Computed values

| compound | symmetry | functional | result |
|---|---|---|---|
| Rb2NaTlBr4 | P2/m | r2SCAN+rVV10 | avg. Bader vol. (Rb) 29.0 Å^3; avg. Bader vol. (Na) 10.8 Å^3; avg. Bader vol. (Tl) 32.5 Å^3; avg. Bader vol. (Br) 45.3 Å^3 |
| monoclinic lanthanum titanium oxide (LaTi3O7) | #11 | r2SCAN+U | volume 12.0 Å^3/atom |